Computed values

According to r2SCAN with spin–orbit coupling, As$_{4}$Mg$_{3}$Na$_{2}$Sn [Cm] has a hole-band spin splitting of 9 meV, a CB spin splitting of 36 meV and a spin-splitting coefficient α$_{CB}$ of 1.3 eV Å.

At the r2SCAN with spin–orbit coupling level, ZnB2O4 [C2/c] shows a hole-band spin splitting of 0.00 meV, a linear spin-splitting coefficient for holes of 0.00 eV Å, a CB spin splitting of 0.00 meV and a spin-splitting coefficient α$_{CB}$ of 0.00 eV Å.

According to r2SCAN with spin–orbit coupling, As$_{5}$Ba$_{2}$In$_{5}$ [Pnma] has a hole-band spin splitting of 0.00 meV, a linear spin-splitting coefficient for holes of 0.00 eV Å, a CB spin splitting of 0.00 meV and a spin-splitting coefficient α$_{CB}$ of 0.00 eV Å.

At the r2SCAN with spin–orbit coupling level, Ba$_{2}$O$_{5}$RbTa [Immm] shows a hole-band spin splitting of 0.00 meV, a linear spin-splitting coefficient for holes of 0.00 eV Å, a CB spin splitting of 0.00 meV and a spin-splitting coefficient α$_{CB}$ of 0.00 eV Å.

According to r2SCAN with spin–orbit coupling, C$_{12}$H$_{11}$ClFeO [P2$_{1}$] has a hole-band spin splitting of 8 meV, a linear spin-splitting coefficient for holes of 0.06 eV Å and a CB spin splitting of 0.00 meV.

According to r2SCAN with spin–orbit coupling, BrF$_{6}$K [R-3m] has a hole-band spin splitting of 0.00 meV, a linear spin-splitting coefficient for holes of 0.00 eV Å, a CB spin splitting of 0.00 meV and a spin-splitting coefficient α$_{CB}$ of 0.00 eV Å.

At the r2SCAN with spin–orbit coupling level, Ag$_{8}$GeTe$_{6}$ [Pmn2$_{1}$] shows a hole-band spin splitting of 0.00 meV, a linear spin-splitting coefficient for holes of 0.07 eV Å, a CB spin splitting of 16 meV and a spin-splitting coefficient α$_{CB}$ of 0.54 eV Å.

At the r2SCAN with spin–orbit coupling level, GaO$_{4}$P [Cc] shows a hole-band spin splitting of 5 meV and a CB spin splitting of 0.00 meV.

According to r2SCAN with spin–orbit coupling, NaLiCeSe3 [P21/m] has a hole-band spin splitting of 0.00 meV, a linear spin-splitting coefficient for holes of 0.00 eV Å, a CB spin splitting of 0.00 meV and a spin-splitting coefficient α$_{CB}$ of 0.00 eV Å.

According to r2SCAN with spin–orbit coupling, N$_{4}$Na$_{2}$O$_{8}$Pd [Pna2$_{1}$] has a hole-band spin splitting of 0.00 meV and a CB spin splitting of 0.00 meV.

According to r2SCAN with spin–orbit coupling, calcite-type BGaO$_{3}$ has a hole-band spin splitting of 0.00 meV, a linear spin-splitting coefficient for holes of 0.00 eV Å, a CB spin splitting of 0.00 meV and a spin-splitting coefficient α$_{CB}$ of 0.00 eV Å.

According to r2SCAN with spin–orbit coupling, Ca$_{2}$GaSbSe$_{5}$ [Cmc2$_{1}$] has a hole-band spin splitting of 7 meV, a CB spin splitting of 0.00 meV and a spin-splitting coefficient α$_{CB}$ of 0.23 eV Å.

According to r2SCAN with spin–orbit coupling, Li2ThSnS4 [P2/m] has a hole-band spin splitting of 0.00 meV, a linear spin-splitting coefficient for holes of 0.00 eV Å, a CB spin splitting of 0.00 meV and a spin-splitting coefficient α$_{CB}$ of 0.00 eV Å.

According to r2SCAN with spin–orbit coupling, CuLaMgP$_{2}$ [P3m1] has a hole-band spin splitting of 0.00 meV and a CB spin splitting of 0.00 meV.

According to r2SCAN with spin–orbit coupling, FrAcF4 [P4/mmm] has a hole-band spin splitting of 0.00 meV, a linear spin-splitting coefficient for holes of 0.00 eV Å, a CB spin splitting of 0.00 meV and a spin-splitting coefficient α$_{CB}$ of 0.00 eV Å.

According to r2SCAN with spin–orbit coupling, BaLi$_{2}$Se$_{4}$Ti [I-42m] has a hole-band spin splitting of 12 meV, a linear spin-splitting coefficient for holes of 0.23 eV Å and a CB spin splitting of 2 meV.

According to r2SCAN with spin–orbit coupling, AgBiF$_{6}$Zn [P-31c] has a hole-band spin splitting of 0.00 meV, a linear spin-splitting coefficient for holes of 0.00 eV Å, a CB spin splitting of 0.00 meV and a spin-splitting coefficient α$_{CB}$ of 0.00 eV Å.